DFT results

compound & symmetry & method & result \\
\hline
Al$_{7}$P$_{4}$Sb$_{3}$ & R3, no. 146 & BEEF-vdW & volume of the conventional unit cell (hexagonal axes) 1028 Å³; number of formula units Z 3; volume per atom 24.49 Å³ \\
NiAg$_{2}$In & I4/mmm, no. 139 & DFT-r2SCAN & cell volume V (Z = 2) 130.7 Å³ \\
half-Heusler LiInSn & - & DFT-r2SCAN & cell volume 302.1 Å³; number of formula units Z 4 \\
TiCoPtAl & I-4m2, no. 119 & DFT-PBEsol & conventional cell volume (8 atoms) 107.1 Å³; volume per atom 13.39 Å³ \\